First-principles data

With SCAN, we obtain for a Pb-for-Ir substitution in IrO2 [No. 136] (1 in 8) an electronic DOS in a window of about ±0.4 eV centered on the Fermi energy of 0.457 states/eV per atom.
With MS1, we obtain for the neutral In vacancy in Cu3In2 [No. 164] (45-atom cell) (remark: doubtful) an electronic DOS in a window of about ±0.4 eV centered on the Fermi energy of 0.251 states/eV per atom.
With HSE, we obtain for Ni8Bi2P [No. 71] an electronic DOS in a window of about ±0.4 eV centered on the Fermi energy of 0.470 states/eV per atom.
With GGA-PBEsol, we obtain for a Cu-for-Pd substitution (site 2 of 4) in Pd9AgSn2 [No. 123] (1 in 18) an electronic DOS in a window of about ±0.4 eV centered on the Fermi energy of 0.698 states/eV per atom.
With TM, we obtain for AcIrCoO6 [P312] (remark: doubtful: the average over energy may be far from the value at the Fermi level itself, and can even change the other way) an electronic DOS in a window of about ±0.4 eV centered on the Fermi energy of 0.505 states/eV per atom.
With r²SCAN, we obtain for ordered Ti3Sn0.5Ge0.5N [No. 12] (2 + 2 superlattice) an electronic DOS in a window of about ±0.4 eV centered on the Fermi energy of 0.581 states/eV per atom.
Calculations on TiN [No. 187] with SCAN+rVV10 yield an electronic DOS in a window of about ±0.4 eV centered on the Fermi energy of 0.414 states/eV per atom, a spin polarization ratio near the Fermi energy of 38.50 % and a largest atomic spin magnetic moment of 0.632 Bohr magnetons.
Calculations on Ta2NbMo3 [No. 123] with LDA (VWN) yield an electronic DOS in a window of about ±0.4 eV centered on the Fermi energy of 0.727 states/eV per atom.
With r²SCAN+rVV10, we obtain for ordered NbSe1.75S0.25 [No. 156] an electronic DOS in a window of about ±0.4 eV centered on the Fermi energy of 0.536 states/eV per atom and an energy relative to the composition-weighted average of NbSe2 and NbS2 in their P-3m1 forms of 0.430 meV per atom.
With GGA-PBEsol, we obtain for neutral antisite In on the Sn sublattice (site 1 of 3) in La2Pd3InSn4 [No. 115] (30-atom cell) an electronic DOS in a window of about ±0.4 eV centered on the Fermi energy of 0.395 states/eV per atom.
Calculations on the neutral H interstitial in Sr2FePbO6 [No. 14] (40-atom cell) with GGA-PBEsol (remark: not the ground state) yield an electronic DOS in a window of about ±0.4 eV centered on the Fermi energy of 0.286 states/eV per atom, a spin polarization ratio near the Fermi energy of -49.97 %, a net spin magnetization integrated over the cell of 12.38 Bohr magnetons and a largest atomic spin magnetic moment of 2.467 Bohr magnetons.
With LDA, we obtain for an O-for-N substitution (next to 1 Al) in In3AlN3P [No. 156] (1 in 12) an electronic DOS in a window of about ±0.4 eV centered on the Fermi energy of 0.124 states/eV per atom.
Calculations on the neutral In vacancy in La3Pt2NiIn3 [No. 157] (27-atom cell) with GGA-PBEsol (remark: doubtful: the average over energy may be far from the value at the Fermi level itself, and can even change the other way) yield an electronic DOS in a window of about ±0.4 eV centered on the Fermi energy of 0.686 states/eV per atom.
Calculations on ZrTiTa2Si8 [C2] with r²SCAN yield an electronic DOS in a window of about ±0.4 eV centered on the Fermi energy of 0.387 states/eV per atom.
With HSEsol, we obtain for a Cl-for-S substitution (4-fold site) in V3S4 [No. 176] (12.5% Cl) an electronic DOS in a window of about ±0.4 eV centered on the Fermi energy of 0.158 states/eV per atom.
Calculations on HfPt2 [No. 69] with LAK yield an electronic DOS in a window of about ±0.4 eV centered on the Fermi energy of 0.508 states/eV per atom.
Calculations on C20H12N4NiS8 [No. 2] (at 3 GPa) with r²SCAN+D3(BJ) yield an electronic DOS in a window of about ±0.4 eV centered on the Fermi energy of 0.090 states/eV per atom, a spin polarization ratio near the Fermi energy of -13.38 % and a largest atomic spin magnetic moment of 0.246 Bohr magnetons.
With r²SCAN, we obtain for a Pb-for-In substitution in Ti2In [No. 139] (1 in 9) an electronic DOS in a window of about ±0.4 eV centered on the Fermi energy of 0.871 states/eV per atom.
With SOGGA, we obtain for a Ca-for-Pt substitution in fluorite-type PtSn2 (1 in 8) an electronic DOS in a window of about ±0.4 eV centered on the Fermi energy of 0.403 states/eV per atom.
With GGA-PBEsol, we obtain for a Ti-for-Zr substitution in ZrTaO4 [No. 2] (1 in 6) an electronic DOS in a window of about ±0.4 eV centered on the Fermi energy of 0.399 states/eV per atom, a spin polarization ratio near the Fermi energy of 0.78 % and a largest atomic spin magnetic moment of 0.522 Bohr magnetons.
Calculations on PdAu2 [No. 69] with r²SCAN yield an electronic DOS in a window of about ±0.4 eV centered on the Fermi energy of 0.410 states/eV per atom.
With HSE, we obtain for PdPtAl4 [P4/mmm] (remark: doubtful) an electronic DOS in a window of about ±0.4 eV centered on the Fermi energy of 0.340 states/eV per atom.
With HSE, we obtain for the neutral Ta vacancy (site 2 of 3) in TiTa5C3 [No. 146] (36-atom cell) an electronic DOS in a window of about ±0.4 eV centered on the Fermi energy of 0.347 states/eV per atom.
With OFR2, we obtain for Ti6Ir7Al16 [Fm-3m] an electronic DOS in a window of about ±0.4 eV centered on the Fermi energy of 0.547 states/eV per atom.
With GGA-PBEsol, we obtain for the neutral Ag vacancy (site 2 of 7) in MgAg14Al [No. 38] (32-atom cell) (remark: doubtful) an electronic DOS in a window of about ±0.4 eV centered on the Fermi energy of 0.315 states/eV per atom.
With HSE, we obtain for ordered MnRu2Al1.5In1.5 [No. 139] an electronic DOS in a window of about ±0.4 eV centered on the Fermi energy of 0.282 states/eV per atom, a spin polarization ratio near the Fermi energy of -27.86 % and a largest atomic spin magnetic moment of 4.313 Bohr magnetons.
With GGA-PBEsol, we obtain for Au substituting for Rh in VRh2Ga [P4/mmm] (1 in 16) an electronic DOS in a window of about ±0.4 eV centered on the Fermi energy of 0.632 states/eV per atom.
With r²SCAN, we obtain for the neutral Gd vacancy in GdPd2O4 [No. 88] (28-atom cell) an electronic DOS in a window of about ±0.4 eV centered on the Fermi energy of 0.488 states/eV per atom, a spin polarization ratio near the Fermi energy of 27.69 %, a net spin magnetization integrated over the cell of 16.14 Bohr magnetons and a largest atomic spin magnetic moment of 6.922 Bohr magnetons.
With LDA, we obtain for the neutral La vacancy (next to 2 Ge, 3 P and 1 Se) in La4GeP2Se [No. 10] (32-atom cell) an electronic DOS in a window of about ±0.4 eV centered on the Fermi energy of 0.453 states/eV per atom.
Calculations on Lu substituting for Mn in τ-MnAl [P4/mmm] (1 in 16) with HSE yield an electronic DOS in a window of about ±0.4 eV centered on the Fermi energy of 0.385 states/eV per atom, a spin polarization ratio near the Fermi energy of -37.52 % and a largest atomic spin magnetic moment of 3.917 Bohr magnetons.
With r²SCAN+D3(BJ), we obtain for PdPtNi2Te8 [No. 12] an electronic DOS in a window of about ±0.4 eV centered on the Fermi energy of 0.478 states/eV per atom, a highest phonon frequency at q = 0 for the cell used in the calculation of 215.6 cm^-1 and an energy relative to the composition-weighted average of PtNiTe4 and PdNiTe4 in their P2/m forms of 0.875 meV per atom.
With r²SCAN+rVV10, we obtain for Co2Ga2S5 [No. 194] an electronic DOS in a window of about ±0.4 eV centered on the Fermi energy of 0.243 states/eV per atom, a spin polarization ratio near the Fermi energy of 69.31 % and a largest atomic spin magnetic moment of 1.100 Bohr magnetons.